With DFT (r2SCAN), we obtain for Y3Au2Al7 (Cmmm) a permittivity at 633 nm (ε1) of 1.3 and a permittivity at 633 nm (ε2) of 17.